Calculated properties

Ag2MnP2S6 (space group C2/c, #15) (calculated at 300 K) was studied in r2SCAN+rVV10, where its phonon frequency below which 50% of the heat is carried equals 38 cm-1 and its phonon frequency below which 90% of the heat is carried equals 110 cm-1.